Calculated properties

Crystal  Space group  System  Theory  Remark  Result  observed
hexagonal perovskite Ba3MgSb2O9  -  K substituting for Ba (K_Ba), 4f position, fractional coordinates 1/3, 2/3, 0.09  r2SCAN with HSE06 band edges  further charges may be stable  emission width at 300 K (electron capture at charge 0) 0.65 eV  -
1T-ZrS2  -  Ni substituting for Zr (Ni_Zr), in the growth limit that most favours this defect  r2SCAN+rVV10 with HSE06 band edges  further charges may be stable  formation energy with Fermi level in mid gap 1.89 eV  -
ThAs  Fm-3m  -  r2SCAN+rVV10  -  reflectance (450 nm) 28 %; reflectance (550 nm) 20 %; reflectance (633 nm) 19 %; reflectance (650 nm) 19 %  -
WO3  Pbcm, orthorhombic  -  r2SCAN  has imaginary modes  most imaginary phonon frequency -59 cm-1; highest phonon frequency 1089 cm-1; highest longitudinal phonon frequency at gamma 1060 cm-1  -
KZrF5  P-1  -  r2SCAN+SOC  -  valence spin splitting 0.00 meV; valence spin splitting coefficient α 0.00 eV Å; conduction spin splitting 0.00 meV; conduction spin splitting coefficient α 0.00 eV Å  -
PdCuS2  Pmna, orthorhombic  -  PBEsol  -  lowest optical phonon at the zone centre (negative if imaginary) 30.07 cm⁻¹; electron-phonon coupling constant λ 0.235; electrons' mean free path at 300 K 8.823 nm  -
CsYHgSe3  Cmcm, orthorhombic  -  HSE06+D3  -  calculated least direct gap 2.41 eV; calculated band gap with spin-orbit coupling 2.30 eV; density 6.17 g/cm³; energy above competing phases -14 meV/atom  band gap = 2.54 eV (orthorhombic, single crystal, (001) face, measured on (001) crystal face), density = 5.954 g/cm³ (orthorhombic, single crystal, 153 K, calculated from X-ray cell)
FePSe  P21/c, monoclinic  electrons  r2SCAN+SOC  The undoped crystal's own electrons and holes change the coefficient by 10 μV/K or more up to 10¹⁸ per cm³ at 300 K, up to 10²⁰ at 600 K and up to 10²⁰ at 900 K, and the second set's often at heavier doping and lower temperature too. Those values, of which some even have their sign reversed, hang on the gap, and on giving electrons and holes the same relaxation time. r2SCAN usually makes a gap too narrow. HSE06 gives these bands a gap of 0.94 eV  highest power factor over relaxation time (300 K) 6.1 ×10¹⁰ W/(m K² s); highest power factor over relaxation time (600 K) 20 ×10¹⁰ W/(m K² s); highest power factor over relaxation time (900 K) 34 ×10¹⁰ W/(m K² s)  -